First-principles data

EuBN (space group Cmcm, orthorhombic) by r2SCAN, harmonic, at constant volume => harmonic heat capacity CV at 298 K (r2SCAN) 56.4 J/(mol K)
ordered K0.5Na0.5AlSe2 (space group I422, tetragonal), element: Na by r2SCAN+rVV10, harmonic, at constant volume => harmonic heat capacity CV at 298 K (r2SCAN) 92.4 J/(mol K)
KAuTe (space group P6_3/mmc, hexagonal) by r2SCAN+rVV10, harmonic, at constant volume => harmonic heat capacity CV at 298 K (r2SCAN) 73.5 J/(mol K)
YAgS2 (space group R-3m, rhombohedral) by r2SCAN, harmonic, at constant volume => harmonic heat capacity CV at 298 K (r2SCAN) 94.0 J/(mol K)
Zr5Ti9S28 (space group P2/m, monoclinic) by r2SCAN+rVV10, harmonic, at constant volume => harmonic heat capacity CV at 298 K (r2SCAN) 937 J/(mol K)
KAgS (space group P-6m2, hexagonal), element: K by r2SCAN, harmonic, at constant volume => harmonic heat capacity CV at 298 K (r2SCAN) 71.7 J/(mol K)
Ba2BiScO6 (space group Fm-3m, cubic) by r2SCAN, harmonic, at constant volume => harmonic heat capacity CV at 298 K (r2SCAN) 209 J/(mol K)
gallium orthotantalate (GaTaO4) (space group Pc, monoclinic) by r2SCAN, harmonic, at constant volume => harmonic heat capacity CV at 298 K (r2SCAN) 108.6 J/(mol K)